Computed values

Compound	Space group	Theory	Remark	Result
NbZrS4	No. 10	GFN1-xTB (tight binding)	doubtful: it relaxed to a cell whose proportions differ from the given one's by over 8%	cell volume (Z = 1) 112.1 Å³
SrCrRuP2	I-4m2	r2SCAN meta-GGA	-	volume of the unit cell 185.2 Å³; number of formula units Z 2
S	No. 154	revPBE+D3(BJ)	doubtful: it relaxed to a cell whose proportions differ from the given one's by over 8%	volume of the unit cell (3 atoms) 64.57 Å³
pyrochlore Ti2Sm2O7	-	r2SCAN meta-GGA	-	cell volume V (88 atoms) 1071 Å³; volume per atom 12.17 Å³
BaV4O9	P4/n	r²SCAN+U	-	cell volume V 412.4 Å³; number of formula units Z 2
K3P7	No. 160	r2SCAN meta-GGA	-	conventional cell volume (hexagonal axes) 909.0 Å³; number of atoms in the cell 30
Al4MgCdO8	No. 216	DFT (PBE)	-	unit cell volume 578.6 Å³; number of formula units Z 4
LaIr2Ga2	P4/nmm	DFT (PBEsol)	-	volume of the conventional unit cell 185.5 Å³; number of formula units Z 2; volume per atom 18.55 Å³
Al4AsP3	P-43m	DFT (PBEsol)	-	cell volume V 168.1 Å³; number of formula units Z 1
In3GaAlP5	Cm	PET-OMat-S (machine-learned potential)	-	unit cell volume (20 atoms) 480.3 Å³
Na5Zr2F13	C2/m	r2SCAN meta-GGA	-	unit cell volume (Z = 2) 528.8 Å³
Ni2NdMgP2	No. 164	HSE06 hybrid DFT	-	conventional cell volume 91.96 Å³; number of atoms in the cell 6